Computed values

We ran HSE06 on Al₄CoRu₂ (P4/mmm) and found that its volume of the conventional unit cell is 97.40 Å³ and its number of atoms in the cell is 7.
We ran GFN1-xTB (tight binding) on GaAlAs₂ (Pmn2₁) and found that its volume of the conventional unit cell is 182.3 Å³ and its number of formula units Z is 2.
We ran optB88-vdW on Y4C2SbAs (P-6m2) and found that its volume of the conventional unit cell is 170.3 Å³ and its number of formula units Z is 1.
When rock-salt PbTe (Fm-3m) is calculated with SCAN, the volume of the conventional unit cell is 272.5 Å³ and the number of atoms in the cell is 8.
We ran r²SCAN+rVV10 on MgCuLiCl₄ (Imma) and found that its volume of the conventional unit cell is 537.3 Å³, its number of formula units Z is 4 and its volume per atom is 19.19 Å³.
When V₃NbO₆ (R3) is calculated with r²SCAN+U, the volume of the conventional unit cell (hexagonal axes, Z = 3) is 321.9 Å³.
We ran r2SCAN on ThSO₇Te (P2₁/c) and found that its volume of the conventional unit cell is 581.2 Å³, its number of formula units Z is 4 and its volume per atom is 14.53 Å³.
When Pb₂BaSrS₆ (I4̄2m) is calculated with PET-OMAD-S (machine-learned potential), the volume of the conventional unit cell is 558.6 Å³, the number of formula units Z is 2 and the volume per atom is 27.93 Å³.